crystal	symmetry	theory	result
rhombohedral LaAlO3(01-12) on an AlGaN2(100) [wurtzite (11-20)] substrate, fit 3	-	r2SCAN+rVV10	shortest nearest-neighbour distance across the interface 1.79 angstrom
Hf(10-11) on a ferroelectric orthorhombic HfO2(110) substrate	-	r2SCAN+rVV10	shortest nearest-neighbour distance across the interface 2.02 angstrom; dipole potential step across the interface 1.54 eV
C11H16NO5P	P2_1, no. 4	r2SCAN+rVV10 shifted to the HSE06 gap	photon energy hν at the 1 per micron onset of direct absorption 5.44 eV; theoretical absorption threshold measured from the band-gap energy 0.27 eV; photon energy hν at the 10 per micron onset of direct absorption 5.52 eV; direct absorption coefficient at 589 nm 0.00 per μm; ideal solar cell efficiency for a 0.5 μm thick absorber with direct absorption only 0.0 %
AlCr3VS8 (aluminum chromium vanadium sulfide)	R3m, no. 160	r2SCAN shifted to the HSE06 gap	long-wavelength refractive index 2.92; ε_inf 8.55; refractive index n (λ = 589 nm) 3.22; Δn (long-wavelength limit) 0.097; optical anisotropy Δn (589 nm) 0.223; photon energy hν at the 1 per micron onset of direct absorption 1.47 eV